crystal	symmetry	system	method	result
BiSbTe3	-	2D slab	GGA-PBEsol	calculated VBM–CBM gap 0.76 eV
Hf3S5Te	P3m1	Cl substituting for S (site 3 of 5), 1 in 20	rVV10	DOS near EF (about ±0.4 eV) 0.291 states/eV per atom
trigonal MnLa6Ge2S14	P3, #143	neutral missing manganese atom, Mn-rich chemical potentials	r²SCAN	unrelaxed E_form 4.29 eV; Δμ_tot 3 μB
orthorhombic InZnRh	Cmcm, #63	-	r²SCAN	worst-axis ρ0λ 23.1 ×10⁻¹⁶ Ω m²
orthorhombic Sn4NiSr	Cmcm, #63	-	r²SCAN	B0 57 GPa
monoclinic ZnCu2GeSe3Te	Cm, #8	-	GGA-PBEsol	cell volume per atom 22.6 Å³ per atom
tetragonal Pt14MnCr	P4/mmm, #123	-	r2SCAN with spin–orbit coupling	μ_orb of Cr (spins ∥ c) 0.088 μB; m_orb(Cr) for M ∥ [110] 0.111 μB
gamma-MnP4	-	calculated at 600 K	r²SCAN	median mean free path (MFP) of heat-conducting phonons 52 nm; median speed of heat-carrying phonons 4.7 km s⁻¹; median heat-carrier lifetime 9.9 ps
orthorhombic FeNa2Se2	Ibam, #72	-	r²SCAN	EFG Vzz (Se) -6.20 ×10²¹ V/m²; asymmetry parameter η of the Se EFG tensor 0.51
Li2C5O5·2H2O	C2/c	-	r2SCAN+rVV10	shear elastic modulus 10.4 GPa; Young's modulus of elasticity 28.2 GPa; Poisson coefficient 0.36; theoretical density 1.83 g/cc; hydrostatic bulk modulus 26.0 GPa; universal anisotropy index A^U 8.6
monoclinic CrCuBaF7	C2, #5	-	r2SCAN+U	CBM effective mass 25.00 m0
FrRb2Ga9	I-4m2	-	r²SCAN	EFG Vzz (Fr) -15.3 ×10²¹ V/m²; asymmetry parameter η of the Fr EFG tensor 0.00; EFG Vzz (Rb) -4.15 ×10²¹ V/m²; asymmetry parameter η of the Rb EFG tensor 0.47; modulus of the rubidium nuclear quadrupole coupling e²Qq/h 13.4 MHz; highest ν_NQR(Rb) 6.95 MHz